With r²SCAN, we obtain for Nb2MnRu [P4/mmm] an absorption cross section per particle volume (C_abs/V) for a small sphere immersed in water, 400 to 700 nm of 7.5 μm²/μm³ and an absorption cross section per particle volume (C_abs/V) for a small sphere immersed in water, 700 to 1350 nm of 4.2 μm²/μm³.